CaHfGeO5 (C2/c), holes | HSE06 + SOC | absolute Seebeck coefficient S(T = 600 K) at doping level N = 1e+18 cm⁻³: 768 uV/K | absolute Seebeck coefficient S(T = 600 K) at doping level N = 1e+19 cm⁻³: 570 uV/K | absolute Seebeck coefficient S(T = 600 K) at doping level N = 1e+20 cm⁻³: 372 uV/K | absolute Seebeck coefficient S(T = 600 K) at doping level N = 1e+21 cm⁻³: 181 uV/K
Zn(N3)2 (P21/c), holes | r2SCAN + SOC | absolute Seebeck coefficient S(T = 600 K) at doping level N = 1e+18 cm⁻³: 753 uV/K | absolute Seebeck coefficient S(T = 600 K) at doping level N = 1e+19 cm⁻³: 554 uV/K | absolute Seebeck coefficient S(T = 600 K) at doping level N = 1e+20 cm⁻³: 356 uV/K | absolute Seebeck coefficient S(T = 600 K) at doping level N = 1e+21 cm⁻³: 161 uV/K
Rh3InPbS2 (R-3m), holes | r2SCAN + SOC (remark: The undoped crystal's own electrons and holes change the coefficient by 10 μV/K or more up to 10²¹ per cm³ at 300 K, up to 10²¹ at 600 K and up to 10²¹ at 900 K, and the second set's often at heavier doping and lower temperature too. Those values, of which some even have their sign reversed, hang on the overlap, and on giving electrons and holes the same relaxation time. r2SCAN can close a real gap. HSE06 gives these bands no gap) | absolute Seebeck coefficient S(T = 600 K) at doping level N = 1e+18 cm⁻³: -12 uV/K | absolute Seebeck coefficient S(T = 600 K) at doping level N = 1e+19 cm⁻³: -12 uV/K | absolute Seebeck coefficient S(T = 600 K) at doping level N = 1e+20 cm⁻³: -10 uV/K | absolute Seebeck coefficient S(T = 600 K) at doping level N = 1e+21 cm⁻³: 22 uV/K
C20H12FeN8Pt (P-1), electrons | r2SCAN + SOC (remark: The undoped crystal's own electrons and holes change the coefficient by 10 μV/K or more up to 10¹⁸ per cm³ at 900 K, and the second set's often at heavier doping and lower temperature too. Those values hang on the gap, and on giving electrons and holes the same relaxation time. r2SCAN usually makes a gap too narrow; The electrons are so heavy that they may hop rather than move in bands, which the calculation assumes) | absolute Seebeck coefficient S(T = 600 K) at doping level N = 1e+18 cm⁻³: -738 uV/K | absolute Seebeck coefficient S(T = 600 K) at doping level N = 1e+19 cm⁻³: -539 uV/K | absolute Seebeck coefficient S(T = 600 K) at doping level N = 1e+20 cm⁻³: -339 uV/K | absolute Seebeck coefficient S(T = 600 K) at doping level N = 1e+21 cm⁻³: -123 uV/K
TlSe-type In0.5Ga0.5Te (I4/mcm), electrons | r2SCAN + SOC (remark: The undoped crystal's own electrons and holes change the coefficient by 10 μV/K or more up to 10²⁰ per cm³ at 300 K, up to 10²⁰ at 600 K and up to 10²⁰ at 900 K, and the second set's often at heavier doping and lower temperature too. Those values hang on the overlap, and on giving electrons and holes the same relaxation time. r2SCAN can close a real gap. HSE06 gives these bands a gap of 0.05 eV) | absolute Seebeck coefficient S(T = 600 K) at doping level N = 1e+18 cm⁻³: -26 uV/K | absolute Seebeck coefficient S(T = 600 K) at doping level N = 1e+19 cm⁻³: -35 uV/K | absolute Seebeck coefficient S(T = 600 K) at doping level N = 1e+20 cm⁻³: -100 uV/K | absolute Seebeck coefficient S(T = 600 K) at doping level N = 1e+21 cm⁻³: -47 uV/K
ABW-type LiZnPO4·H2O, holes | HSE06 + SOC (remark: The holes are so heavy that they may hop rather than move in bands, which the calculation assumes) | absolute Seebeck coefficient S(T = 600 K) at doping level N = 1e+18 cm⁻³: 805 uV/K | absolute Seebeck coefficient S(T = 600 K) at doping level N = 1e+19 cm⁻³: 607 uV/K | absolute Seebeck coefficient S(T = 600 K) at doping level N = 1e+20 cm⁻³: 408 uV/K | absolute Seebeck coefficient S(T = 600 K) at doping level N = 1e+21 cm⁻³: 209 uV/K
HfP2O7 (Pa-3), holes | HSE06 + SOC (remark: The holes are so heavy that they may hop rather than move in bands, which the calculation assumes) | absolute Seebeck coefficient S(T = 600 K) at doping level N = 1e+18 cm⁻³: 819 uV/K | absolute Seebeck coefficient S(T = 600 K) at doping level N = 1e+19 cm⁻³: 621 uV/K | absolute Seebeck coefficient S(T = 600 K) at doping level N = 1e+20 cm⁻³: 422 uV/K | absolute Seebeck coefficient S(T = 600 K) at doping level N = 1e+21 cm⁻³: 222 uV/K
Na3Ga(HPO4)(PO4)(OH) (C2/m), holes | HSE06 + SOC (remark: The holes are so heavy that they may hop rather than move in bands, which the calculation assumes) | absolute Seebeck coefficient S(T = 600 K) at doping level N = 1e+18 cm⁻³: 770 uV/K | absolute Seebeck coefficient S(T = 600 K) at doping level N = 1e+19 cm⁻³: 572 uV/K | absolute Seebeck coefficient S(T = 600 K) at doping level N = 1e+20 cm⁻³: 373 uV/K | absolute Seebeck coefficient S(T = 600 K) at doping level N = 1e+21 cm⁻³: 171 uV/K
neodymium platinum boride (NdPt3B) (P4mm), electrons | r2SCAN + SOC (remark: The undoped crystal's own electrons and holes change the coefficient by 10 μV/K or more up to 10²⁰ per cm³ at 300 K, up to 10²¹ at 600 K and up to 10²¹ at 900 K, and the second set's often at heavier doping and lower temperature too. Those values hang on the overlap, and on giving electrons and holes the same relaxation time. r2SCAN can close a real gap. In the DFT code and without spin-orbit coupling, HSE06 gives these bands no gap) | absolute Seebeck coefficient S(T = 600 K) at doping level N = 1e+18 cm⁻³: -4 uV/K | absolute Seebeck coefficient S(T = 600 K) at doping level N = 1e+19 cm⁻³: -4 uV/K | absolute Seebeck coefficient S(T = 600 K) at doping level N = 1e+20 cm⁻³: -4 uV/K | absolute Seebeck coefficient S(T = 600 K) at doping level N = 1e+21 cm⁻³: -6 uV/K
lanthanum chromium oxide (La6CrO12) (R-3), holes | r2SCAN + SOC (remark: The undoped crystal's own electrons and holes change the coefficient by 10 μV/K or more up to 10¹⁹ per cm³ at 900 K, and the second set's often at heavier doping and lower temperature too. Those values hang on the gap, and on giving electrons and holes the same relaxation time. r2SCAN usually makes a gap too narrow. HSE06 gives these bands a gap of 2.03 eV; The holes are so heavy that they may hop rather than move in bands, which the calculation assumes) | absolute Seebeck coefficient S(T = 600 K) at doping level N = 1e+18 cm⁻³: 832 uV/K | absolute Seebeck coefficient S(T = 600 K) at doping level N = 1e+19 cm⁻³: 636 uV/K | absolute Seebeck coefficient S(T = 600 K) at doping level N = 1e+20 cm⁻³: 438 uV/K | absolute Seebeck coefficient S(T = 600 K) at doping level N = 1e+21 cm⁻³: 240 uV/K
CrB-type VB, electrons | r2SCAN + SOC (remark: The undoped crystal's own electrons and holes change the coefficient by 10 μV/K or more up to 10²¹ per cm³ at 300 K, up to 10²¹ at 600 K and up to 10²¹ at 900 K, and the second set's often at heavier doping and lower temperature too. Those values hang on the overlap, and on giving electrons and holes the same relaxation time. r2SCAN can close a real gap. HSE06 gives these bands no gap) | absolute Seebeck coefficient S(T = 600 K) at doping level N = 1e+18 cm⁻³: -31 uV/K | absolute Seebeck coefficient S(T = 600 K) at doping level N = 1e+19 cm⁻³: -31 uV/K | absolute Seebeck coefficient S(T = 600 K) at doping level N = 1e+20 cm⁻³: -31 uV/K | absolute Seebeck coefficient S(T = 600 K) at doping level N = 1e+21 cm⁻³: -29 uV/K
SrAl2O(BO3)2 (R-3c), holes | HSE06 + SOC (remark: The holes are so heavy that they may hop rather than move in bands, which the calculation assumes) | absolute Seebeck coefficient S(T = 600 K) at doping level N = 1e+18 cm⁻³: 840 uV/K | absolute Seebeck coefficient S(T = 600 K) at doping level N = 1e+19 cm⁻³: 641 uV/K | absolute Seebeck coefficient S(T = 600 K) at doping level N = 1e+20 cm⁻³: 443 uV/K | absolute Seebeck coefficient S(T = 600 K) at doping level N = 1e+21 cm⁻³: 243 uV/K
orthorhombic SiSe2 (Ibam), holes | r2SCAN + SOC | absolute Seebeck coefficient S(T = 600 K) at doping level N = 1e+18 cm⁻³: 699 uV/K | absolute Seebeck coefficient S(T = 600 K) at doping level N = 1e+19 cm⁻³: 501 uV/K | absolute Seebeck coefficient S(T = 600 K) at doping level N = 1e+20 cm⁻³: 304 uV/K | absolute Seebeck coefficient S(T = 600 K) at doping level N = 1e+21 cm⁻³: 121 uV/K
BiS2 (C2/m), electrons | r2SCAN + SOC (remark: The undoped crystal's own electrons and holes change the coefficient by 10 μV/K or more up to 10¹⁸ per cm³ at 900 K, and the second set's often at heavier doping and lower temperature too. Those values hang on the gap, and on giving electrons and holes the same relaxation time. r2SCAN usually makes a gap too narrow. HSE06 gives these bands a gap of 1.47 eV) | absolute Seebeck coefficient S(T = 600 K) at doping level N = 1e+18 cm⁻³: -603 uV/K | absolute Seebeck coefficient S(T = 600 K) at doping level N = 1e+19 cm⁻³: -405 uV/K | absolute Seebeck coefficient S(T = 600 K) at doping level N = 1e+20 cm⁻³: -213 uV/K | absolute Seebeck coefficient S(T = 600 K) at doping level N = 1e+21 cm⁻³: -58 uV/K
Sb2Se3 (Fdd2), electrons | HSE06 + SOC | absolute Seebeck coefficient S(T = 600 K) at doping level N = 1e+18 cm⁻³: -338 uV/K | absolute Seebeck coefficient S(T = 600 K) at doping level N = 1e+19 cm⁻³: -264 uV/K | absolute Seebeck coefficient S(T = 600 K) at doping level N = 1e+20 cm⁻³: -150 uV/K | absolute Seebeck coefficient S(T = 600 K) at doping level N = 1e+21 cm⁻³: -63 uV/K
Na3Mg(CO3)(PO4) (P21/m), holes | r2SCAN + SOC (remark: The holes are so heavy that they may hop rather than move in bands, which the calculation assumes) | absolute Seebeck coefficient S(T = 600 K) at doping level N = 1e+18 cm⁻³: 829 uV/K | absolute Seebeck coefficient S(T = 600 K) at doping level N = 1e+19 cm⁻³: 631 uV/K | absolute Seebeck coefficient S(T = 600 K) at doping level N = 1e+20 cm⁻³: 432 uV/K | absolute Seebeck coefficient S(T = 600 K) at doping level N = 1e+21 cm⁻³: 234 uV/K
calcium bismuth selenide (CaBi2Se4) (R-3m), electrons | HSE06 + SOC | absolute Seebeck coefficient S(T = 600 K) at doping level N = 1e+18 cm⁻³: -400 uV/K | absolute Seebeck coefficient S(T = 600 K) at doping level N = 1e+19 cm⁻³: -215 uV/K | absolute Seebeck coefficient S(T = 600 K) at doping level N = 1e+20 cm⁻³: -81 uV/K
CdI2-type NiO2, holes | HSE06 + SOC | absolute Seebeck coefficient S(T = 600 K) at doping level N = 1e+18 cm⁻³: 799 uV/K | absolute Seebeck coefficient S(T = 600 K) at doping level N = 1e+19 cm⁻³: 600 uV/K | absolute Seebeck coefficient S(T = 600 K) at doping level N = 1e+21 cm⁻³: 207 uV/K
potassium phosphide (K4P3) (Cmcm), holes | HSE06 + SOC | absolute Seebeck coefficient S(T = 600 K) at doping level N = 1e+18 cm⁻³: 0 uV/K | absolute Seebeck coefficient S(T = 600 K) at doping level N = 1e+19 cm⁻³: 0 uV/K | absolute Seebeck coefficient S(T = 600 K) at doping level N = 1e+21 cm⁻³: -5 uV/K
SbAsTeSe2 (R3m), electrons | r2SCAN + SOC (remark: The undoped crystal's own electrons and holes change the coefficient by 10 μV/K or more up to 10¹⁹ per cm³ at 600 K and up to 10¹⁹ at 900 K, and the second set's often at heavier doping and lower temperature too. Those values hang on the gap, and on giving electrons and holes the same relaxation time. r2SCAN usually makes a gap too narrow. HSE06 gives these bands a gap of 0.32 eV) | absolute Seebeck coefficient S(T = 600 K) at doping level N = 1e+18 cm⁻³: -95 uV/K | absolute Seebeck coefficient S(T = 600 K) at doping level N = 1e+19 cm⁻³: -196 uV/K | absolute Seebeck coefficient S(T = 600 K) at doping level N = 1e+20 cm⁻³: -126 uV/K
Ti2NiRuSb2 (I-42d), holes | HSE06 + SOC | absolute Seebeck coefficient S(T = 600 K) at doping level N = 1e+18 cm⁻³: 673 uV/K | absolute Seebeck coefficient S(T = 600 K) at doping level N = 1e+19 cm⁻³: 490 uV/K | absolute Seebeck coefficient S(T = 600 K) at doping level N = 1e+20 cm⁻³: 300 uV/K | absolute Seebeck coefficient S(T = 600 K) at doping level N = 1e+21 cm⁻³: 142 uV/K
niobium iridium silicide (NbIrSi) (Pnma), holes | r2SCAN + SOC (remark: The undoped crystal's own electrons and holes change the coefficient by 10 μV/K or more up to 10²¹ per cm³ at 300 K, up to 10²¹ at 600 K and up to 10²¹ at 900 K, and the second set's often at heavier doping and lower temperature too. Those values, of which some even have their sign reversed, hang on the overlap, and on giving electrons and holes the same relaxation time. HSE06 gives these bands no gap) | absolute Seebeck coefficient S(T = 600 K) at doping level N = 1e+18 cm⁻³: -2 uV/K | absolute Seebeck coefficient S(T = 600 K) at doping level N = 1e+19 cm⁻³: -2 uV/K | absolute Seebeck coefficient S(T = 600 K) at doping level N = 1e+20 cm⁻³: -2 uV/K | absolute Seebeck coefficient S(T = 600 K) at doping level N = 1e+21 cm⁻³: 1 uV/K
Ba2SrAl2As4 (C2/m), electrons | HSE06 + SOC | absolute Seebeck coefficient S(T = 600 K) at doping level N = 1e+18 cm⁻³: -492 uV/K | absolute Seebeck coefficient S(T = 600 K) at doping level N = 1e+19 cm⁻³: -299 uV/K | absolute Seebeck coefficient S(T = 600 K) at doping level N = 1e+20 cm⁻³: -132 uV/K
Ge2Sb2Se5 (P-3m1), electrons | HSE06 + SOC | absolute Seebeck coefficient S(T = 600 K) at doping level N = 1e+18 cm⁻³: -361 uV/K | absolute Seebeck coefficient S(T = 600 K) at doping level N = 1e+19 cm⁻³: -233 uV/K | absolute Seebeck coefficient S(T = 600 K) at doping level N = 1e+20 cm⁻³: -127 uV/K